First-principles data

When orthorhombic TbZrNiSb$_{4}$ (#25) is calculated with r2SCAN meta-GGA, the D$_{calc}$ is 7.99 g/cc, the energy relative to competing phases is 43 meV atom⁻¹ and the D(E$_{F}$) is 0.38 per eV per atom.
When orthorhombic LaIr$_{2}$B$_{2}$ (#70) is calculated with r2SCAN meta-GGA, the D$_{calc}$ is 11.80 g/cc, the energy relative to competing phases is -63 meV atom⁻¹, the atomization energy per atom is 6.96 eV/atom and the D(E$_{F}$) is 0.41 per eV per atom.
In the lab, La2W3O12 (C2/c) shows a density of 6570 kg/m³, or 6.57 g/cm³. When monoclinic La$_{2}$W$_{3}$O$_{12}$ (lanthanum(III) tungstate) (#15) is calculated with r2SCAN meta-GGA, the D$_{calc}$ is 6.56 g/cc, the energy relative to competing phases is -4 meV atom⁻¹ and the atomization energy per atom is 6.74 eV/atom.
Measurements on CsBa2Br5 (P21/c) find a density of 4.48 g/cm³ (single crystal, Eu-doped). When tetragonal CsBa$_{2}$Br$_{5}$ (#140) is calculated with r2SCAN+rVV10, the D$_{calc}$ is 4.58 g/cc, the energy relative to competing phases is 24 meV atom⁻¹ and the atomization energy per atom is 3.99 eV/atom.